Simulation summary

KLu2TaO6 [C2/m] by DFT-PBEsol → CBM effective mass 1.36 m₀
Tl2Zn3RhF12 [C2/m] by DFT-r2SCAN → CBM effective mass 16.00 m₀